francium sodium manganese hydride Fr2NaMnH6 (#164); DFT-r2SCAN; average Bader charge of Fr 0.80 e; average Bader charge of Na 0.82 e; average Bader charge of Mn 0.95 e; average Bader charge of H -0.56 e
Sc3Co2Ge3 (Cmcm); DFT-r2SCAN; average Bader charge of Sc 1.55 e; average Bader charge of Co -0.62 e; average Bader charge of Ge -1.14 e
C10H11ClCuN4O (#2); r²SCAN+rVV10; average Bader charge of Cu 1.10 e; average Bader charge of C 0.24 e; average Bader charge of O -0.75 e; average Bader charge of N -0.89 e; average Bader charge of H 0.13 e; average Bader charge of Cl -0.66 e
indium aluminum nitride InAl7N8 (#8); DFT-r2SCAN; average Bader charge of In 1.54 e; average Bader charge of Al 2.48 e; average Bader charge of N -2.36 e
intermetallic Mg2Cu2Al3 (#12); DFT-r2SCAN; average Bader charge of Mg 1.56 e; average Bader charge of Cu -2.52 e; average Bader charge of Al 0.64 e
cesium potassium thallium bromide CsK2TlBr4 (#10); r²SCAN+rVV10; average Bader charge of Cs 0.82 e; average Bader charge of K 0.84 e; average Bader charge of Tl 0.68 e; average Bader charge of Br -0.80 e
Sr3GeS4 (Pmmm); r²SCAN+rVV10; average Bader charge of Sr 1.51 e; average Bader charge of Ge 0.88 e; average Bader charge of S -1.35 e
ZnWO3F2 (Cmcm); DFT-r2SCAN; average Bader charge of Zn 1.52 e; average Bader charge of W 3.20 e; average Bader charge of O -1.06 e; average Bader charge of F -0.77 e
intermetallic Ba2Zn3Ga (#8); DFT-r2SCAN; average Bader charge of Ba 1.20 e; average Bader charge of Zn -0.55 e; average Bader charge of Ga -0.74 e
Cl1 Mn1 S2 Sb1 (#62); r²SCAN+rVV10; average Bader charge of Mn 1.34 e; average Bader charge of Sb 1.32 e; average Bader charge of S -0.97 e; average Bader charge of Cl -0.73 e
RuPtGaAl (Pmmm); DFT-r2SCAN; average Bader charge of Ru -1.14 e; average Bader charge of Pt -1.70 e; average Bader charge of Ga 0.70 e; average Bader charge of Al 2.14 e
LaY2Cu4Ge4 (Immm); DFT-r2SCAN; average Bader charge of La 1.45 e; average Bader charge of Y 1.68 e; average Bader charge of Cu -0.23 e; average Bader charge of Ge -0.97 e